Computed values

InGaZnO4 [P2/m, #10], (W_{In}–Sn_{Ga}) defect complex, ordered alloy phase by HSE06 hybrid DFT (remark: Sn_Ga–W_In(+2) can rearrange into a lower defect; shallow levels aren't counted) -> most negative thermodynamically stable charge state 2 e
quartz (SiO2) [P3_221, #154], Mg_{Si} defect by HSE06 hybrid DFT (remark: shallow levels aren't counted) -> most negative thermodynamically stable charge state -2 e
alpha-Al2O3 [R-3c], Cl on O's site next to Zr on Al's site by HSE06 hybrid DFT (remark: some electrons of Cl_O–Zr_Al(-3) may be the host's own; shallow levels aren't counted) -> most negative thermodynamically stable charge state -3 e
quartz-type GeO2, (v_{Ge}–Si_{Ge}) defect complex by HSE06 hybrid DFT (remark: Si_Ge–v_Ge(-4) may not be converged; Si_Ge–v_Ge can rearrange into a lower defect; shallow levels aren't counted) -> most negative thermodynamically stable charge state -4 e